Crystal  Symmetry  Functional  Result
copper nickel germanide Cu3Ni4Ge2  #164  r2SCAN+rVV10  volume per atom 11 A^3/atom
Ni3(SeO3)3·H2O  P-1  HSE06  calculated Eg 4.5 eV
Co(SO4)F  P-1  HSE06  size of the largest magnetic moment inside any cobalt atomic sphere 3.16 μ_B
La-Ir-Ag compound La2IrAg  #11  r2SCAN  D(EF) with spin-orbit interaction 0.63 per eV per atom